Computed values

Crystal	Symmetry	Theory	Result
rock-salt InSb	Fm3̄m, cubic	revTPSS	volume of the conventional unit cell 219.8 Å³; number of atoms in the cell 8
tetragonal O₄Si	I4₁/amd, tetragonal	r2SCAN meta-GGA	cell volume 275.8 Å³; number of atoms in the cell 20
TaFe3	P3m1	r2SCAN meta-GGA	unit cell volume (12 atoms) 158.0 Å³
tetragonal CaPt₂Zr	P4/mmm, tetragonal	optB88-vdW	cell volume V (Z = 1) 82.44 Å³
tetragonal BCaNSn	P4/nmm, tetragonal	PET-OMAD-S (machine-learned potential)	conventional cell volume 136.1 Å³; number of formula units Z 2; volume per atom 17.01 Å³
Ca5Sb2OTe	P4/mmm	r2SCAN+rVV10	cell volume V (9 atoms) 242.8 Å³; volume per atom 26.97 Å³
hexagonal NiPY	P6₃/mmc, hexagonal	TPSS	unit cell volume 100.4 Å³; number of atoms in the cell 6
monoclinic Hf₅In₄Nb₃	Cm, monoclinic	r2SCAN meta-GGA	unit cell volume 494.8 Å³; number of formula units Z 2; volume per atom 20.62 Å³
rhombohedral Bi₃Sb	R3m, rhombohedral	PET-OMAD-S (machine-learned potential)	cell volume (hexagonal axes, Z = 3) 399.1 Å³
rhombohedral FeMnO₃	R3̄, rhombohedral	DFT (PBE)	unit-cell volume (hexagonal axes, Z = 6) 299.8 Å³
FeF2	C2/m	r2SCAN+U	unit cell volume 292.6 Å³; number of formula units Z 8
Sn5S2Se3	C2/m	MACE-MPA-0 (machine-learned potential)	unit-cell volume 533.5 Å³; number of formula units Z 2
orthorhombic Na₂O₂Pb	P2₁2₁2₁, orthorhombic	SevenNet-l3i5+D3(BJ) (machine-learned potential)	unit cell volume (20 atoms) 329.5 Å³; volume per atom 16.47 Å³
monoclinic C₁₈H₈S₄	P2₁/c, monoclinic	r2SCAN+D3(BJ)	unit-cell volume (120 atoms) 1393 Å³
Cs2GdMn(CN)6	Fm-3m	r2SCAN meta-GGA	unit cell volume (64 atoms) 1282 Å³
orthorhombic ordered InAs₀.₇₅Sb₀.₂₅	Pmm2, orthorhombic	r2SCAN+SOC	volume of the unit cell 240.8 Å³; number of atoms in the cell 8
monoclinic Cl₂O₂Sn₂Zn	C2/m, monoclinic	DFT (PBEsol)	cell volume V 267.4 Å³; number of atoms in the cell 14; volume per atom 19.10 Å³
rock-salt FLi	-	PBE0	unit cell volume 64.40 Å³; number of atoms in the cell 8
RaCd2As2	P-3m1	DFT (PBEsol)	cell volume (Z = 1) 139.0 Å³; volume per atom 27.80 Å³
Zr3ON	R-3	r2SCAN+SOC	cell volume V (hexagonal axes) 432.7 Å³; number of atoms in the cell 30; volume per atom 14.42 Å³
Zr2InS	R3m	SOGGA11	conventional cell volume (hexagonal axes, 12 atoms) 256.5 Å³
monoclinic Hf₄STe₉Zr	Cm, monoclinic	rVV10	conventional cell volume 922.3 Å³; number of formula units Z 2
Ag6Cu3Al2Sn4	C2/m	rVV10	cell volume 603.4 Å³; number of formula units Z 2
Ti3Si	Pm-3n	r2SCAN meta-GGA	cell volume V (8 atoms) 123.8 Å³